Simulation summary

Calculations on Pd7Ag4 in C2/m with PBEsol+DMFT yield a γ of 22.14 mJ/(mol K²).
With r2SCAN meta-GGA, we obtain for Sr6MgRu2O12 in C2/m a heat capacity at constant volume (50 K) of 82 J/(mol K), a heat capacity at constant volume (100 K) of 208 J/(mol K), a heat capacity at constant volume (200 K) of 359 J/(mol K), a heat capacity at constant volume (298 K) of 428 J/(mol K), a heat capacity at constant volume (600 K) of 494 J/(mol K) and a heat capacity at constant volume (1000 K) of 512 J/(mol K).
With r2SCAN+rVV10, we obtain for GaTeF in Pnnm a phonon entropy S$_{ph}$(50 K) of 17.7 J/(mol K), a phonon entropy S$_{ph}$(100 K) of 44.1 J/(mol K), a phonon entropy S$_{ph}$(200 K) of 83.4 J/(mol K), a phonon entropy S$_{ph}$(298 K) of 109.5 J/(mol K), a phonon entropy S$_{ph}$(600 K) of 159.3 J/(mol K) and a phonon entropy S$_{ph}$(1000 K) of 196.8 J/(mol K).
With r2SCAN meta-GGA, we obtain for Mg$_{15}$Si in P$\bar{6}$m2 a heat capacity at constant volume (50 K) of 86 J/(mol K), a heat capacity at constant volume (100 K) of 235 J/(mol K), a heat capacity at constant volume (200 K) of 344 J/(mol K), a heat capacity at constant volume (298 K) of 373 J/(mol K), a heat capacity at constant volume (600 K) of 392 J/(mol K) and a heat capacity at constant volume (1000 K) of 397 J/(mol K).